formula & symmetry & functional & result \\
\hline
Sr8Cu8O17 & C2/m & r2SCAN meta-GGA & energy above the convex hull 40 meV atom⁻¹; atomisation energy per atom 4.71 eV atom⁻¹; DOS at the Fermi level 0.21 per eV per atom; bare Sommerfeld coefficient 16.2 mJ/(mol K²); calculated density 5.75 g cm⁻³ \\
orthorhombic Ba2Au3Ga5 & Ibam & r2SCAN meta-GGA & energy above the convex hull 7 meV atom⁻¹; atomisation energy per atom 3.46 eV atom⁻¹; DOS at the Fermi level 0.45 per eV per atom; bare Sommerfeld coefficient 10.5 mJ/(mol K²); calculated density 8.91 g cm⁻³; ΔEf with SOC -0.616 eV atom⁻¹ \\
La3Al3Si & Imm2 & r2SCAN meta-GGA & energy above the convex hull 43 meV atom⁻¹; atomisation energy per atom 4.46 eV atom⁻¹; DOS at the Fermi level 0.62 per eV per atom; bare Sommerfeld coefficient 10.29 mJ/(mol K²); calculated density 4.61 g cm⁻³ \\
orthorhombic LaY5Au6 & Cmmm & r2SCAN meta-GGA & energy above the convex hull 55 meV atom⁻¹; atomisation energy per atom 4.65 eV atom⁻¹; DOS at the Fermi level 0.60 per eV per atom; bare Sommerfeld coefficient 16.9 mJ/(mol K²); calculated density 10.31 g cm⁻³; ΔEf with SOC -0.921 eV atom⁻¹ \\
orthorhombic Mg2Ag4Zn & Cmmm & r2SCAN meta-GGA & energy above the convex hull 97 meV atom⁻¹; atomisation energy per atom 2.39 eV atom⁻¹; DOS at the Fermi level 0.30 per eV per atom; bare Sommerfeld coefficient 5.04 mJ/(mol K²); calculated density 7.00 g cm⁻³ \\
Lu2Fe2O7 & Fd-3m & r2SCAN+U & energy above the convex hull 30 meV atom⁻¹; DOS at the Fermi level 0.18 per eV per atom; bare Sommerfeld coefficient 4.7 mJ/(mol K²); calculated density 7.82 g cm⁻³ \\
tetragonal Mg2PtAu & P4/mmm & r2SCAN meta-GGA & energy above the convex hull 12 meV atom⁻¹; atomisation energy per atom 3.88 eV atom⁻¹; DOS at the Fermi level 0.31 per eV per atom; bare Sommerfeld coefficient 2.92 mJ/(mol K²); calculated density 11.11 g cm⁻³; ΔEf with SOC -0.732 eV atom⁻¹ \\
tetragonal Y2PtIn8 & P4/mmm & r2SCAN meta-GGA & energy above the convex hull 11 meV atom⁻¹; atomisation energy per atom 3.55 eV atom⁻¹; DOS at the Fermi level 0.37 per eV per atom; bare Sommerfeld coefficient 9.5 mJ/(mol K²); calculated density 8.19 g cm⁻³; ΔEf with SOC -0.543 eV atom⁻¹ \\